r²SCAN with HSE06 band edges run on trigonal YF3 (P-3c1, No. 165), fluorine self-interstitial (F(i)), under the most favorable growth conditions for the defect finished: defect formation enthalpy with the Fermi energy at midgap = -0.33 eV
DFT-r2SCAN run on Sc5P4Se (I4/m) finished: bulk modulus K = 101 GPa